Computed values

Calculations on p-type conduction in Sr₂Zn₂As₃ (space group C2/m) with r²SCAN+SOC (remark: The undoped crystal's own electrons and holes change the coefficient by 10 μV/K or more up to 10¹⁹ per cm³ at 600 K and up to 10¹⁹ at 900 K, and the second set's often at heavier doping and lower temperature too. Those values hang on the gap, and on giving electrons and holes the same relaxation time. r2SCAN usually makes a gap too narrow. HSE06 gives these bands a gap of 0.65 eV) yield a S (900 K, doping 1e+18 cm⁻³) of 23 μV/K, a S (900 K, doping 1e+19 cm⁻³) of 120 μV/K, a S (900 K, doping 1e+20 cm⁻³) of 184 μV/K and a S (900 K, doping 1e+21 cm⁻³) of 33 μV/K.

With r²SCAN+U, we obtain for Ti₂TaO₆ (space group C2/m) a minimum titanium–oxygen bond distance d_min of 1.97 Å and a minimum tantalum–oxygen bond distance d_min of 2.00 Å.

With GGA-PBEsol, we obtain for Hf3Fe (space group Cmcm) a mean atomic volume of 18.5 A^3/atom.

With r2SCAN meta-GGA, we obtain for Na₂CaP₄O₁₂ (space group P4/nbm) (300 K) a median mean free path (MFP) of heat-conducting phonons of 8.0 nm and a thermal-conductivity-weighted median phonon group velocity of 2.9 km/s.

Calculations on BiSc₂IrO₈ (100) (space group Cmmm) (terminated by O over O, from the bulk band edges) with r2SCAN meta-GGA yield a surface IP of 6.71 eV.

Calculations on GaSiAsS (space group P3m1) with r²SCAN+rVV10 (remark: without LO-TO splitting) yield a maximum zone-center phonon frequency (no LO-TO splitting) of 459 cm-1.

With r²SCAN+rVV10, we obtain for C₁₄H₁₅NO₂ (space group P1̄) a ΔE_f of -0.13 eV per atom.

With r2SCAN meta-GGA, we obtain for NbGe₃ (space group Cmce) (spin polarisation off) a calculated band gap of 0.00 eV.